compound; space group; functional; result
BaLaPd8B2; P6/mmm; r²SCAN; "barium 5p occupation number per atom 5.9; centroid of the occupied Ba 5p PDOS (E_F = 0) -13.17 eV; lanthanum 5d occupation number per atom 1.9; centroid of the occupied La 5d PDOS (E_F = 0) -3.76 eV; lanthanum 4f occupation number per atom 0.2; centroid of the occupied La 4f PDOS (E_F = 0) -2.93 eV"
μ-phase Ta7Fe6; -; PBEsol; net magnetic moment μ 0.50 μB per atom
Ca2Zn5Ge3; P-4m2; r²SCAN; "imaginary part of the interband dielectric function at 0.5 eV 66; imaginary part of the interband dielectric function at 0.75 eV 32; imaginary part of the interband dielectric function at 1 eV 22; imaginary part of the interband dielectric function at 1.25 eV 29; imaginary part of the interband dielectric function at 1.5 eV 32; imaginary part of the interband dielectric function at 2 eV 27"
RuZn3; I4/mmm; r²SCAN; calculated band gap E_g 0.00 eV